First-principles data

crystal; space group; method; total spin moment per formula unit [μB]
triclinic Mn₂₄ClF₄₇; P1; r2SCAN+U; 0.00